Simulation summary

* orthorhombic SnIn2O5 (Cmcm), N dopant on an O site, site 4c at 0 0.75 0.25: r2SCAN with HSE06 band edges transition level above valence band (+1/0) 0.99 eV, transition level below conduction band (+1/0) 1.93 eV, transition level above valence band (0/-1) 1.66 eV, transition level below conduction band (0/-1) 1.26 eV
* beta-Si3N4 (P63/m), P on Si's site next to interstitial H: DFT-r2SCAN transition level above valence band (+2/0) 1.64 eV, transition level above valence band (0/-2) 3.65 eV
* monoclinic Bi2Sr2O2S3 (C2/m), missing Bi atom: DFT-HSE06 (remark: further charges may be stable) transition level above valence band (+3/+1) 0.55 eV, transition level below conduction band (+3/+1) 1.53 eV, transition level above valence band (+1/-1) 0.95 eV, transition level below conduction band (+1/-1) 1.13 eV, transition level above valence band (-1/-3) 0.97 eV, transition level below conduction band (-1/-3) 1.11 eV
* monoclinic Ba2HoB2O6Cl (P21/m), missing Cl atom: DFT-HSE06 (remark: 4f levels left out) transition level above valence band (+1/0) 4.19 eV, transition level below conduction band (+1/0) 1.62 eV, transition level above valence band (0/-1) 4.98 eV, transition level below conduction band (0/-1) 0.84 eV
* trigonal ordered MgTe0.5S0.5 (P3m1), Al dopant on a Mg site, site 1b at 1/3 2/3 0.44: r2SCAN+rVV10 with HSE06 band edges transition level above valence band (+1/0) 2.33 eV, transition level below conduction band (+1/0) 0.07 eV
* amorphous Al2O3, Ta on Al's site, mean over sites: DFT-HSE06 (remark: this method failed its lab check; a learned potential made the glass) transition level above valence band (+2/+1) 3.24 eV, transition level below conduction band (+2/+1) 2.22 eV, transition level above valence band (+1/0) 4.10 eV, transition level below conduction band (+1/0) 1.36 eV, transition level above valence band (0/-1) 4.67 eV, transition level below conduction band (0/-1) 0.79 eV
* tetragonal BaTiO3 (P4mm), Si on O's site, site 1b at 0.5 0.5 0.04: DD-RSH-CAM (remark: By its imaginary polar vibration the perfect crystal would distort at 0 K, and these numbers are for the undistorted form) transition level above valence band (+3/+2) 3.21 eV, transition level below conduction band (+3/+2) 1.13 eV, transition level above valence band (+2/+1) 3.39 eV, transition level below conduction band (+2/+1) 0.95 eV
* trigonal ScSiTe3 (P-31m), Sb dopant on a Te site: r2SCAN+rVV10 with HSE06 band edges transition level above valence band (0/-1) 0.65 eV, transition level below conduction band (0/-1) 0.59 eV